Calculated properties

Calculations on Ba₂Ga₂Ge (C2/m, #12) with r²SCAN yield a bulk modulus of 34 GPa.